CuLa$_{2}$CsTeSe$_{3}$ (Cmcm) by r²SCAN+rVV10 => theoretical band gap 1.32 eV
InZr (I4$_{1}$/amd) by r²SCAN => theoretical band gap 0.00 eV
Ti$_{2}$NbC$_{2}$N (Amm2) by HSE06 => theoretical band gap 0.00 eV
Li4Pt2PbSn (P-4m2) by HSE06 => theoretical band gap 0.00 eV
ZnNi$_{6}$Sb (P$\bar{6}$m2) by r²SCAN => theoretical band gap 0.00 eV
calcium nitride hydride (11$\bar{2}$0) (R$\bar{3}$m), film thickness 10.6 Å by HSE06 => theoretical band gap 1.98 eV
VAg$_{2}$CsO$_{4}$ (I$\bar{4}$2m) by HSE06 => theoretical band gap 3.02 eV
SrMg2Sb2O8 (R-3), +2.25% biaxial strain in the (0001) plane by HSE06 => theoretical band gap 3.54 eV
FeMgLiO$_{3}$ (Imm2), [001] axis strained uniaxially by -1.5% by HSE06 => theoretical band gap 3.39 eV
HgAg$_{2}$SiS$_{3}$Te (Cm), under biaxial strain of -1% in the (010) plane by HSE06 => theoretical band gap 1.17 eV
Ga$_{2}$Co$_{4}$FeMn (P4/mmm) by HSE06 => theoretical band gap 0.00 eV
GaZn$_{4}$Pt$_{2}$Si (P$\bar{6}$) by HSE06 => theoretical band gap 0.00 eV
Mg$_{2}$CaK$_{2}$Te$_{4}$ (C2/m) by GGA-PBEsol => theoretical band gap 1.90 eV
La$_{4}$Te$_{7}$ (P$\bar{4}$2m) by HSE06 => theoretical band gap 0.00 eV
Mo2SiSe2S4 (Cmm2) by HSE06 => theoretical band gap 2.12 eV
TlAg7Zn16Ga8S32 (I-42m) by r²SCANh => theoretical band gap 1.71 eV